Simulation summary

Formula & Space group & Method & Result \\
\hline
MgZrBi2 & R-3m & DFT (PBE) & conventional cell volume (hexagonal axes, 12 atoms) 346.1 Å³ \\
BaCd2P2 & P-3m1 & SevenNet-0 (machine-learned potential) & unit-cell volume 131.4 Å³; number of formula units Z 1 \\
O$_{4}$TiZr & P$\bar{4}$m2 & SevenNet-l3i5 (machine-learned potential) & unit cell volume 65.60 Å³; number of atoms in the cell 6; volume per atom 10.93 Å³ \\
SrRu2O6 & P-31m & PBEsol+U & cell volume V (9 atoms) 121.5 Å³ \\